Simulation summary

Within PBEsol, the point defect Sb_Sn (site 2 of 3) in Sn3Ge4Si3 (space group Imm2, No. 44) (1 in 9) is found to have a substitutional energy of 0.7 eV.

CdSr2O2Br2 (space group C2/m, No. 12) was studied in HSE06 (remark: doubtful: it includes the strain energy of another functional's geometry), where its enthalpy of formation equals -2.2 eV/atom.

scandium chromium tantalum oxide (ScCrTaO7) (space group C2/c, No. 15) was studied in r2SCAN+rVV10, where its crystallographic density Dx equals 5.01 g/cc, its ΔE vs. competing phases equals 41 meV/atom and its E_coh equals 6.38 eV/atom.

scandium nickel indium germanide (Sc4Ni2InGe4) (space group C2/m, No. 12) was studied in r²SCAN, where its atomic volume equals 17 Å³/atom.

Free holes in α-divanadium pentoxide (space group Pmmn, No. 59) was studied in r2SCAN with spin–orbit coupling, where its S (900 K, doping 1e+18 cm⁻³) equals 847 μV K⁻¹, its S (900 K, doping 1e+19 cm⁻³) equals 648 μV K⁻¹, its S (900 K, doping 1e+20 cm⁻³) equals 450 μV K⁻¹ and its S (900 K, doping 1e+21 cm⁻³) equals 256 μV K⁻¹.

Within r2SCAN+rVV10, orthorhombic silicon(IV) sulfide is found to have a K/μ of 2.10, a longitudinal elastic wave velocity (vl) of 3.65 km/s, a transverse sound velocity of 1.97 km/s, an average sound velocity of 2.20 km/s, a Debye temperature of 226 K and a minimum lattice thermal conductivity κ_min of 0.50 W/(m·K).

lithium nickel carbide (LiNi3C) (space group Pm-3m, No. 221) was studied in AM05, where its electronic density of states near the Fermi level (within about 0.2 eV) equals 1.032 states/eV per atom and its largest atomic spin magnetic moment equals 0.000 μB.

Al2AgIr2NiTi2 (space group P-4m2, No. 115) was studied in r²SCAN, where its electronic density of states at the Fermi level N(EF) equals 0.52 per eV per atom.

Within r²SCAN, Zr3P (space group Pnma) is found to have a crystallographic density Dx of 6.35 g/cc, a ΔE vs. competing phases of 19 meV/atom, an E_coh of 6.04 eV/atom and a DOS at the Fermi level of 0.81 per eV per atom.

Within r²SCAN, ruthenium germanide (Ru3Ge7) (space group Im-3m, No. 229) is found to have a 11 component of the elastic stiffness tensor in Voigt notation of 244 GPa, a 12 component of the elastic stiffness tensor in Voigt notation of 98.7 GPa and a 44 component of the elastic stiffness tensor in Voigt notation of 15.6 GPa.

Within r²SCAN, barium lutetium oxide (BaLu2O4) (space group Pnma, No. 62) is found to have a pressure coefficient of the band gap dE_g/dP of -6.8 meV/GPa, a calculated slope of Eg versus the natural logarithm of volume of 0.91 eV, a calculated slope of the minimum direct gap vs. ln(V/V0) of 0.91 eV and a B of 135 GPa.

Within r²SCAN, η-Ni6W6C is found to have an imaginary part of the interband dielectric function at 0.5 eV of 136, an imaginary part of the interband dielectric function at 0.75 eV of 94, an imaginary part of the interband dielectric function at 1 eV of 57, an imaginary part of the interband dielectric function at 1.25 eV of 48, an imaginary part of the interband dielectric function at 1.5 eV of 39 and an imaginary part of the interband dielectric function at 2 eV of 29.